Computed values

tetragonal Ag3F4 (I4/mmm) by hybrid DFT (HSE06) -> calculated gap of one spin 2.45 eV